DFT results

formula & symmetry & theory & result \\
\hline
SnSb2Te4 & R-3m & r2SCAN+rVV10 & minimum optical phonon frequency ω_min at the Γ point (imaginary modes negative) 33.73 cm⁻¹ \\
Pd2CaP2 & No. 139 & r²SCAN & worst-axis resistivity scaling figure of merit ρ0 × λ 16.2 ×10⁻¹⁶ Ω m² \\